Simulation summary

| Crystal | Symmetry | Theory | Resistivity ρ at 300 K [micro-ohm cm] |
|---|---|---|---|
| Pr3Li4Ge4 | Immm | r²SCAN | 42.0 |